IrNi in P4/mmm was studied in r2SCAN, where its cell volume V (2 atoms) equals 24.91 Å³ and its volume per atom equals 12.46 Å³.
SrAlSn in P3m1 was studied in r2SCAN, where its cell volume V (9 atoms) equals 263.2 Å³.
Within r2SCAN, RbTi10Nb5Tl2PbSn4 in C2/m is found to have a cell volume V (Z = 4) of 1919 Å³.
Within PET-OMAD-S (machine-learned potential), AgCuBi in I4mm is found to have a cell volume V (Z = 2) of 114.9 Å³ and a volume per atom of 19.15 Å³.